r2SCAN+rVV10 run on Na2Se2 (space group P-62m) finished: n-type DOS effective mass = 0.96 mₑ, effective density of states at the conduction band edge at 300 K = 2.3e+19 per cm³, ΔE to next CB = 0.11 eV, effective mass (holes) = 1.1 mₑ, hole DOS effective mass = 2.0 mₑ, Nv at 300 K = 7.1e+19 per cm³
HSE06 run on Mg2As2S4BrCl (space group Cm) finished: minimum optical phonon frequency ω_min at the Γ point (imaginary modes negative) = 52.62 1/cm
r²SCAN run on Zr2AuZn6 (space group P-3m1) finished: electron occupation of the 4d subshell per zirconium atom = 3.6, EF-referenced center of mass of the occupied Zr 4d partial DOS = -1.69 eV, electron occupation of the 5d subshell per gold atom = 9.7, EF-referenced center of mass of the occupied Au 5d partial DOS = -5.32 eV, electron occupation of the 3d subshell per zinc atom = 10, EF-referenced center of mass of the occupied Zn 3d partial DOS = -7.58 eV
r2SCAN with HSE06 band edges run on SrAs2O6 (space group P-31m), N atom occupying an O lattice site (N(O)), optimal growth conditions for forming the defect finished: E_form at the VBM (q = +1) = 2.58 eV, E_form at the VBM (q = 0) = 3.87 eV, E_form at the VBM (q = -1) = 6.99 eV
HSE06 run on La2Au3Al4Ge (space group P-4m2), -3% uniaxial strain along [100] finished: electronic DOS in a window of about ±0.2 eV centered on the Fermi energy = 0.306 states/eV per atom, strain energy = 6.082 meV/atom, uniaxial stress σ (positive in tension) = -3.387 GPa
r2SCAN+rVV10 shifted to the HSE06 gap run on C10H8N2O4Zn (space group P-1) finished: refractive index at 45° from [001] at a wavelength of 589 nm = 1.74, refractive index at 589 nm for light polarized at 22° to b = 1.86, refractive index at 589 nm for light polarized at 31° to a = 2.06
PBEsol run on CuAgGa2Se4 (space group Aem2) finished: enthalpy of formation = -0.39 eV per atom
r²SCAN run on Sc2Ru5SnB2 (space group P4/mbm) finished: unscreened free-carrier plasma energy ħω_p = 3.60 eV, unscreened plasma energy (minimum over polarisation directions) = 2.34 eV, lowest plasmon excitation energy = 21.42 eV, αs (opaque sample) = 46 %, daylight transmission at 10 nm thickness = 34 %, spectral width of the indefinite-permittivity range = 0.00 eV
LDA run on MnFe3 (space group Pm-3m) (remark: doubtful) finished: minimum optical phonon frequency ω_min at the Γ point (imaginary modes negative) = 194.9 1/cm
r2SCAN+rVV10 run on BaNiSb (space group P213) finished: L* = 71, CIELAB red-green coordinate a* = 0.00, CIELAB b* = 11, chroma C* = 12
r2SCAN+rVV10 shifted to the HSE06 gap run on BaCaCdBr6 (space group P-31c) finished: long-wavelength limit of the optical refractive index n∞ = 1.81, electronic dielectric constant = 3.26, refractive index at a wavelength of 589 nm = 1.84, optical birefringence (λ → ∞) = 0.010, birefringence Δn at 589 nm = 0.011, Abbe value = 30
mBJ run on SrCaPb2TeSe3 (space group Pm) finished: hole effective mass mh* harmonically averaged over directions = 0.376 mₑ